Formula; Space group; Theory; Result
Y2NiCoO6 (yttrium nickel cobalt oxide); P2_1/c; r2SCAN+U; "mean Y on-site force constant 211 N/m; mean Ni on-site force constant 239 N/m; mean Co on-site force constant 476 N/m; mean O on-site force constant 187 N/m"
SrMn(BO3)2; R-3; r2SCAN+U; "mean Sr on-site force constant 108 N/m; mean Mn on-site force constant 478 N/m; mean B on-site force constant 592 N/m; mean O on-site force constant 335 N/m"
6R-PbI2; -; r2SCAN+rVV10; "mean Pb on-site force constant 53 N/m; mean I on-site force constant 40 N/m"
K2Pd3S4 (potassium palladium sulfide); Fddd; DFT (r2SCAN); "mean K on-site force constant 17 N/m; mean Pd on-site force constant 188 N/m; mean S on-site force constant 130 N/m"
Ba2NiTe4O10Cl2; P-1; r2SCAN+U; "mean Ba on-site force constant 91 N/m; mean Ni on-site force constant 179 N/m; mean Te on-site force constant 442 N/m; mean Cl on-site force constant 50 N/m; mean O on-site force constant 201 N/m"
AlSbO3; R-3; r2SCAN+rVV10; "mean Al on-site force constant 334 N/m; mean Sb on-site force constant 360 N/m; mean O on-site force constant 261 N/m"
Ba2Mg(BO3)2; R-3m; DFT (r2SCAN); "mean Ba on-site force constant 124 N/m; mean Mg on-site force constant 141 N/m; mean B on-site force constant 596 N/m; mean O on-site force constant 287 N/m"
Sr2CuO2I2; I4/mmm; r2SCAN+rVV10; "mean Sr on-site force constant 107 N/m; mean Cu on-site force constant 159 N/m; mean O on-site force constant 116 N/m; mean I on-site force constant 57 N/m"
PtRu2O6 (platinum ruthenium oxide); P-3m1; DFT (r2SCAN); "mean Pt on-site force constant 598 N/m; mean Ru on-site force constant 547 N/m; mean O on-site force constant 255 N/m"
K2PtCl6-type Rb2TiCl6; -; r2SCAN+rVV10; "mean Rb on-site force constant 24 N/m; mean Ti on-site force constant 208 N/m; mean Cl on-site force constant 75 N/m"
Li-Rh-In compound Li2RhIn; F-43m; DFT (r2SCAN); "mean Li on-site force constant 46 N/m; mean Rh on-site force constant 103 N/m; mean In on-site force constant 120 N/m"
In2AlN3 (indium aluminum nitride); Cmc2_1; DFT (r2SCAN); "mean In on-site force constant 242 N/m; mean Al on-site force constant 325 N/m; mean N on-site force constant 262 N/m"
B2SO6; Ibam; DFT (r2SCAN); "mean B on-site force constant 489 N/m; mean S on-site force constant 1248 N/m; mean O on-site force constant 435 N/m"
La2Hf2O5Se2; I4/mmm; DFT (r2SCAN); "mean La on-site force constant 166 N/m; mean Hf on-site force constant 380 N/m; mean O on-site force constant 183 N/m; mean Se on-site force constant 108 N/m"
cuspidine (Ca4Si2O7F2); -; DFT (r2SCAN); "mean Ca on-site force constant 135 N/m; mean Si on-site force constant 761 N/m; mean O on-site force constant 291 N/m; mean F on-site force constant 86 N/m"
Cs2SeBr4Cl2; I4/mmm; r2SCAN+rVV10; "mean Cs on-site force constant 27 N/m; mean Se on-site force constant 175 N/m; mean Br on-site force constant 52 N/m; mean Cl on-site force constant 52 N/m"